Simulation summary

| formula | space group | method | remark | energy of mixing from Sn3GeTe4 and Sn3GeSe4 in the P4/mmm structure [meV/atom] |
|---|---|---|---|---|
| Sn6Ge2Te3Se5 | I4/mmm | B3LYP | doubtful: it includes the strain energy of another functional's geometry | 14.10 |